Simulation summary

Q: What does r2SCAN, of the electrons alone, at long wavelengths give for PbBrCl3 (space group P2_1/m)?
A: The refractive index anisotropy (Δn) is 0.630 and the refr. index is 2.148.